{"compound": "AlPO4-34", "space_group": "R-3", "method": "DFT-r2SCAN", "net magnetic moment μ [Bohr magnetons per atom]": 0.0}
{"compound": "Cu2CrGeSe4", "space_group": "I-42m", "method": "DFT (LDA)", "net magnetic moment μ [Bohr magnetons per atom]": 0.5}
{"compound": "RbCuS", "space_group": "Cmcm", "method": "r²SCAN+rVV10", "net magnetic moment μ [Bohr magnetons per atom]": 0.0}
{"compound": "Na3Zr4Se7", "space_group": "C2/m", "method": "DFT-r2SCAN", "net magnetic moment μ [Bohr magnetons per atom]": 0.0}
{"compound": "Ca2Hf3O8", "space_group": "R-3m", "method": "DFT-r2SCAN", "net magnetic moment μ [Bohr magnetons per atom]": 0.0}
{"compound": "Ag2CuSbS4", "space_group": "I-4", "method": "DFT-HSE06", "net magnetic moment μ [Bohr magnetons per atom]": 0.0}
{"compound": "MgNiAu2O6", "space_group": "C2/c", "method": "r²SCAN+U", "net magnetic moment μ [Bohr magnetons per atom]": 0.0}
{"compound": "Sr2PdP", "space_group": "P21/m", "method": "r²SCAN+rVV10", "net magnetic moment μ [Bohr magnetons per atom]": 0.0}
{"compound": "GeSi6", "space_group": "C2", "method": "HSEsol", "net magnetic moment μ [Bohr magnetons per atom]": 0.0}
{"compound": "CoPt4", "space_group": "I4/m", "method": "BLYP", "net magnetic moment μ [Bohr magnetons per atom]": 0.6}
{"compound": "AgCrVO4", "space_group": "Pmmn", "method": "r²SCAN+U", "net magnetic moment μ [Bohr magnetons per atom]": 0.0}
{"compound": "ZrTiCu2GeSi", "space_group": "I4mm", "method": "DFT-r2SCAN", "net magnetic moment μ [Bohr magnetons per atom]": 0.0}
{"compound": "Sr4Mn2NCl9", "space_group": "I-42m", "method": "r²SCAN+U+rVV10", "net magnetic moment μ [Bohr magnetons per atom]": 0.0}
{"compound": "YbPt3", "space_group": "Pm-3m", "method": "DFT-r2SCAN", "net magnetic moment μ [Bohr magnetons per atom]": 0.0}
{"compound": "Ce3Al", "space_group": "P63/mmc", "method": "BEEF-vdW", "net magnetic moment μ [Bohr magnetons per atom]": 0.9}
{"compound": "Li5Cu(PO4)(P2O7)", "space_group": "P-1", "method": "r²SCAN+U", "net magnetic moment μ [Bohr magnetons per atom]": 0.1}
{"compound": "BaCrSe3", "space_group": "Pm-3m", "system": "at the lattice parameters of BaMoSe3", "method": "DFT-PBEsol", "net magnetic moment μ [Bohr magnetons per atom]": 0.5}
{"compound": "SrCoAl4", "space_group": "Pmma", "method": "revTPSS", "net magnetic moment μ [Bohr magnetons per atom]": 0.0}
{"compound": "Na2MnSiO4(CO3)", "space_group": "P21/m", "method": "r²SCAN+U", "net magnetic moment μ [Bohr magnetons per atom]": 0.0}
{"compound": "Ca3Mn2W2O12", "space_group": "P1", "method": "r²SCAN+U", "net magnetic moment μ [Bohr magnetons per atom]": 0.0}
{"compound": "BeSiSb2", "space_group": "I-42d", "method": "r²SCAN+rVV10", "net magnetic moment μ [Bohr magnetons per atom]": 0.0}
{"compound": "NaMgCl3", "space_group": "Pnma", "method": "DFT-r2SCAN", "net magnetic moment μ [Bohr magnetons per atom]": 0.0}
{"compound": "Cr3B4", "space_group": "Immm", "method": "DFT-r2SCAN", "net magnetic moment μ [Bohr magnetons per atom]": 0.0}
{"compound": "ErBiCl6", "space_group": "C2", "method": "r²SCAN+rVV10", "remark": "4f moments left out", "net magnetic moment μ [Bohr magnetons per atom]": 0.0}
{"compound": "Sc2OsAu", "space_group": "Fm-3m", "method": "DFT-r2SCAN", "net magnetic moment μ [Bohr magnetons per atom]": 0.0}
{"compound": "Ti2C", "space_group": "P-3m1", "method": "optB86b-vdW", "net magnetic moment μ [Bohr magnetons per atom]": 0.0}
{"compound": "Na5ReO6", "space_group": "C2/m", "method": "DFT-r2SCAN", "net magnetic moment μ [Bohr magnetons per atom]": 0.0}
{"compound": "LaY2In", "space_group": "P4/mmm", "method": "DFT-r2SCAN", "net magnetic moment μ [Bohr magnetons per atom]": 0.0}
{"compound": "EuCuSF", "space_group": "P4/nmm", "method": "DFT-r2SCAN", "net magnetic moment μ [Bohr magnetons per atom]": 1.8}
{"compound": "CrSi2", "space_group": "I4/mmm", "method": "DFT-r2SCAN", "net magnetic moment μ [Bohr magnetons per atom]": 0.0}
{"compound": "K2InPuO6", "space_group": "Fm-3m", "method": "DFT-r2SCAN", "net magnetic moment μ [Bohr magnetons per atom]": 0.0}
{"compound": "V2O5", "space_group": "Cm", "method": "r²SCAN+rVV10", "net magnetic moment μ [Bohr magnetons per atom]": 0.0}